According to r2SCAN+rVV10, Cu3Au-type Zr3In has a magnetic moment of 0.00 μB/formula unit. According to DD-r2SCANH, TlAgMnSnBr6 (R3) (remark: another spin order may be lower) has a magnetic moment of 5.0 μB/formula unit.